compound & symmetry & case & theory & remark & result \\
\hline
IrNiBaO6 & P312 & - & r²SCAN+U & - & sizes of spin moments (with spin-orbit coupling, Ir) 0.95 μB; sizes of spin moments (with spin-orbit coupling, O) 0.18 μB \\
InAuPt4 & P21/m & - & DFT-r2SCAN & - & volume 16 Å³/atom \\
Th3UN6 & R-3 & (21-34) surface & DFT-r2SCAN & - & surface ionization energy 3.2 eV \\
SrCd2 & Imma & - & DFT-r2SCAN & - & interband ε2 (3 eV) 6.1; interband ε2 (5 eV) 3.3 \\
Sn2Pd5Mn3 & R-3m & - & DFT-r2SCAN & - & volume 16 Å³/atom \\
Bi2Co2TaSc (100) surface & Pmn21 & slab thickness = 6.4 Å & HISS+SOC & doubtful: it includes the strain energy of another functional's geometry & surface energy 1.7 J/m2 \\
Ag4PbCl6 & Cm & - & r²SCAN+rVV10 & - & distance to the next valence band 0.03 eV \\
Ni9Mn2W & P4/mmm & - & DFT-r2SCAN & - & elastic constant (C11) 298 GPa; elastic constant (C12) 164 GPa; elastic constant (C13) 163 GPa; elastic constant (C33) 291 GPa; elastic constant (C44) 145 GPa; elastic constant (C66) 146 GPa \\
TaScO4 & Pnc2 & - & DFT-r2SCAN & signs depend on the cell's orientation & piezoelectric strain coefficient (d15) 6.2 pC/N; piezoelectric strain coefficient (d24) 27.8 pC/N; piezoelectric strain coefficient (d31) -2.4 pC/N; piezoelectric strain coefficient (d32) 1.4 pC/N; piezoelectric strain coefficient (d33) 5.0 pC/N \\
CrIn2SrF8 & P-1 & - & r²SCAN+U & - & bulk modulus 41 GPa \\
Rb2CdF2I2 & I4/mmm & - & DFT-r2SCAN & - & lowest optical phonon at the zone centre (negative if imaginary) 38.88 cm⁻¹; mean electronic relative permittivity 3.103; long-wavelength refractive index (mean over directions) 1.762; birefringence (extraordinary less ordinary index) 0.140 \\
AgKSe & P4/nmm & - & HSE06 + spin-orbit coupling & - & undoped conductivity over relaxation time (a, 900 K) 0.0017 ×10¹⁸ per Ω m s; undoped conductivity over relaxation time (c, 900 K) 0.0012 ×10¹⁸ per Ω m s \\